Formula	Space group	Case	Functional	Eb of one added Mg atom [eV]	Intercalation voltage for one added Mg atom [V]	ΔV on adding one Mg atom [Å3]	Change in total magnetic moment of the cell on adding one Mg atom [Bohr magnetons]
N4 Sc2 Zr3	P-3m1, #164	interstitial magnesium	DFT (r2SCAN)	-4.46	-2.23	19.1	-3.7
N4 Zn1 Zr6	Cmcm, #63	interstitial magnesium	DFT (r2SCAN)	-6.01	-3.00	18.3	0.00